Formula & Space group & Functional & Result \\
\hline
rubidium copper selenide (Rb₃CuSe₂) & R-3c & r²SCAN+rVV10 & mass density 3.56 g/cm^3; energy above the lowest-energy combination of other phases -11 meV per atom; cohesive energy 3.04 eV atom⁻¹ \\
Cs2NaBiBr6 & Fm-3m & DFT (PBEsol) & mass density 4.42 g/cm^3 \\